Simulation summary

| compound | space group | functional | maximum absolute local magnetic moment on Mn (atomic-sphere integration) [μB] |
|---|---|---|---|
| Li2MnCl4 | Imma, #74 | DFT-HSE06 | 4.49 |